Calculated properties

1. intermetallic RbAu (Fm-3m, #225): HSE06 with spin-orbit coupling where it matters, averaged at 300 K mean hole mass in HSE06 0.77 mₑ
2. orthorhombic ZnGeN2: HSE06 with spin-orbit coupling where it matters, averaged at 300 K, over all directions mean hole mass in HSE06 1.27 mₑ
3. Hg3V2O6 (mercury vanadium oxide) (C2/m, #12), carriers: holes: HSE06 with spin-orbit coupling where it matters, averaged at 300 K, over all directions mean hole mass in HSE06 0.62 mₑ
4. AgGaTe2 (I-42d): HSE06 with spin-orbit coupling where it matters, averaged at 300 K, over all directions mean hole mass in HSE06 0.36 mₑ
5. ZnInAsSe (R3m, #160): HSE06 with spin-orbit coupling where it matters, averaged at 300 K, over all directions mean hole mass in HSE06 0.28 mₑ